Calculated properties

Formula & Space group & Case & Functional & Remark & Result \\
\hline
Sb₄S₃Se₃ & - & 2D sheet, strained +1% along both in-plane axes & r²SCAN & doubtful & valence band maximum below the vacuum level 5.71 eV \\
Au4In3Sn2Sb & P3m1 & - & r²SCAN+rVV10 & - & density ρ 10.56 g/cm^3; formation energy ΔEcp relative to the most competing phases 42 meV atom⁻¹; cohesive energy Ec 3.46 eV/atom; DOS at the Fermi level 0.35 per eV per atom \\
orthorhombic KTlBiF₆ & Cmmm, no. 65 & - & r²SCAN & - & formation energy from the elements -2.50 eV/atom \\
rhombohedral RbTlGa₂Br₈ & R-3, no. 148 & - & r²SCAN+rVV10 & - & m*_DOS (electrons) 0.50 m_e; effective DOS Nc (T = 300 K) 9e+18 per cm³; energy difference between the first and second conduction bands 0.64 eV; effective mass of holes 2.1 m_e; effective hole mass for density of states calculations 6.1 m_e; effective density of states at the valence band edge at room temperature 3.8e+20 per cm³ \\